First-principles data

Within r²SCAN, Ga1 Zn15 (P-6m2, #187) is found to have an electron phonon coupling lambda of 0.65, a three lowest branches share of lambda of 32 %, a superconducting temperature of 1.8 K, a superconducting temperature anisotropic of 2.0 K, a superconducting temperature by McMillan's formula of 2.0 K and a superconducting temperature by Allen and Dynes formula of 2.1 K.
Within r²SCAN, Cu4 Nb5 Si4 (I4/m, #87) is found to have an electron phonon coupling lambda of 0.20, a three lowest branches share of lambda of 9 %, a superconducting temperature of 0.00 K, a superconducting temperature anisotropic of 0.00 K, a Sommerfeld coefficient with phonon enhancement of 9.9 mJ/(K² mol of formula units) and a states of both spins at Fermi level of 0.27 per eV per atom.
Within r²SCAN, C49 hafnium digermanide is found to have an electron phonon coupling lambda of 0.34, a three lowest branches share of lambda of 20 %, a superconducting temperature of 0.00 K, a superconducting temperature anisotropic of 0.00 K, a Sommerfeld coefficient with phonon enhancement of 2.5 mJ/(K² mol of formula units) and a states of both spins at Fermi level of 0.26 per eV per atom. Experiment gives HfGe2 (Cmcm) a superconducting temperature of 2.2 K.
Within PBEsol + spin-orbit coupling, Ga1 Hf2 N1 (P63/mmc, #194) is found to have an electron phonon coupling lambda of 0.35, a three lowest branches share of lambda of 28 %, a superconducting temperature of 0.11 K, a superconducting temperature anisotropic of 0.21 K, a superconducting temperature by McMillan's formula of 0.12 K and a superconducting temperature by Allen and Dynes formula of 0.12 K.
Ga1 Hf1 Pd1 (P-62c, #190) was studied in r²SCAN, where its electron phonon coupling lambda equals 0.56, its three lowest branches share of lambda equals 38 %, its superconducting temperature equals 1.1 K, its superconducting temperature anisotropic equals 1.2 K, its superconducting temperature by McMillan's formula equals 1.3 K and its superconducting temperature by Allen and Dynes formula equals 1.3 K.
TiP-type hafnium phosphide was studied in r²SCAN, where its electron phonon coupling lambda equals 0.26, its three lowest branches share of lambda equals 21 %, its superconducting temperature equals 0.00 K, its superconducting temperature anisotropic equals 0.00 K, its Sommerfeld coefficient with phonon enhancement equals 1.7 mJ/(K² mol of formula units) and its states of both spins at Fermi level equals 0.28 per eV per atom.
Zr2Ga3 (Fdd2) was studied in r²SCAN, where its electron phonon coupling lambda equals 0.36, its three lowest branches share of lambda equals 19 %, its superconducting temperature equals 0.14 K, its superconducting temperature anisotropic equals 0.16 K, its superconducting temperature by McMillan's formula equals 0.15 K and its superconducting temperature by Allen and Dynes formula equals 0.16 K.
Cu4 Si4 Y3 (Immm, #71) was studied in r²SCAN, where its electron phonon coupling lambda equals 0.17, its three lowest branches share of lambda equals 16 %, its superconducting temperature equals 0.00 K, its superconducting temperature anisotropic equals 0.00 K, its Sommerfeld coefficient with phonon enhancement equals 5.9 mJ/(K² mol of formula units) and its states of both spins at Fermi level equals 0.19 per eV per atom.
Rh1 Zn1 (Pm-3m, #221) was studied in r²SCAN, where its electron phonon coupling lambda equals 0.21, its three lowest branches share of lambda equals 85 %, its superconducting temperature equals 0.00 K, its superconducting temperature anisotropic equals 0.00 K, its Sommerfeld coefficient with phonon enhancement equals 2.5 mJ/(K² mol of formula units) and its states of both spins at Fermi level equals 0.45 per eV per atom.
Ir2 Lu1 (Fd-3m, #227) was studied in r²SCAN, where its electron phonon coupling lambda equals 0.43, its three lowest branches share of lambda equals 21 %, its superconducting temperature equals 0.30 K, its superconducting temperature anisotropic equals 0.41 K, its superconducting temperature by McMillan's formula equals 0.34 K and its superconducting temperature by Allen and Dynes formula equals 0.35 K. Measurements on it find a superconducting temperature of 2.47 K (C15).
ErNi2Ge2 (I4/mmm) was studied in r²SCAN, where its electron phonon coupling lambda equals 0.47, its three lowest branches share of lambda equals 46 %, its superconducting temperature without 4f moments equals 0.61 K, its superconducting temperature anisotropic without 4f moments equals 0.72 K, its superconducting temperature by McMillan's formula without 4f moments equals 0.71 K and its superconducting temperature by Allen and Dynes formula without 4f moments equals 0.72 K.
Within r²SCAN, LaNiAg (Cmcm) is found to have an electron phonon coupling lambda of 0.52, a three lowest branches share of lambda of 24 %, a superconducting temperature of 0.89 K, a superconducting temperature anisotropic of 0.94 K, a superconducting temperature by McMillan's formula of 1.0 K and a superconducting temperature by Allen and Dynes formula of 1.0 K.
Within r²SCAN, C3 N1 S4 Y8 (R-3m, #166) is found to have an electron phonon coupling lambda of 0.19, a three lowest branches share of lambda of 8 %, a superconducting temperature of 0.00 K, a superconducting temperature anisotropic of 0.00 K, a Sommerfeld coefficient with phonon enhancement of 6.3 mJ/(K² mol of formula units) and a states of both spins at Fermi level of 0.14 per eV per atom.
C3 N1 Ti4 (Pm-3m, #221) was studied in r²SCAN, where its electron phonon coupling lambda equals 0.36, its three lowest branches share of lambda equals 21 %, its superconducting temperature equals 0.32 K, its superconducting temperature anisotropic equals 0.42 K, its superconducting temperature by McMillan's formula equals 0.37 K and its superconducting temperature by Allen and Dynes formula equals 0.38 K.
As3 La8 S4 Se1 (R-3m, #166) was studied in r²SCAN, where its electron phonon coupling lambda equals 0.30, its three lowest branches share of lambda equals 3 %, its superconducting temperature equals 0.00 K, its superconducting temperature anisotropic equals 0.00 K, its Sommerfeld coefficient with phonon enhancement equals 21 mJ/(K² mol of formula units) and its states of both spins at Fermi level equals 0.44 per eV per atom.
Within r²SCAN, ThPd2Si2 (I4/mmm) is found to have an electron phonon coupling lambda of 0.40, a three lowest branches share of lambda of 30 %, a superconducting temperature of 0.27 K, a superconducting temperature anisotropic of 0.39 K, a superconducting temperature by McMillan's formula of 0.32 K and a superconducting temperature by Allen and Dynes formula of 0.32 K.
BaPtSn (P213) was studied in r²SCAN, where its electron phonon coupling lambda equals 0.18, its three lowest branches share of lambda equals 16 %, its superconducting temperature equals 0.00 K, its superconducting temperature anisotropic equals 0.00 K, its Sommerfeld coefficient with phonon enhancement equals 1.7 mJ/(K² mol of formula units) and its states of both spins at Fermi level equals 0.20 per eV per atom.
Within PBEsol + spin-orbit coupling, ZrPd2Pt5 (I4/mmm) is found to have an electron phonon coupling lambda of 0.30, a three lowest branches share of lambda of 25 %, a superconducting temperature of 0.00 K, a superconducting temperature anisotropic of 0.00 K, a Sommerfeld coefficient with phonon enhancement of 26 mJ/(K² mol of formula units) and a states of both spins at Fermi level of 1.06 per eV per atom.
La2Ni3Si2 (P21/c) was studied in GGA-PBEsol, where its electron phonon coupling lambda equals 0.48, its three lowest branches share of lambda equals 10 %, its superconducting temperature equals 0.74 K, its superconducting temperature anisotropic equals 0.75 K, its superconducting temperature by McMillan's formula equals 0.87 K and its superconducting temperature by Allen and Dynes formula equals 0.89 K.
Co3 Ga1 (Fm-3m, #225) was studied in GGA-PBEsol, where its electron phonon coupling lambda (carriers by spin, minority) equals 0.49 and its transport electron phonon coupling (carriers by spin, minority) equals 0.54.